Computed values

cesium hexafluoromanganate(IV) (P-3m1), (0001)-plane biaxial strain: +2%
functional: GGA-PBEsol
remark: doubtful
longest distance from Cs to its first shell of neighbours: 3.204 Å
strain normal to the (0001) plane: -1.730 %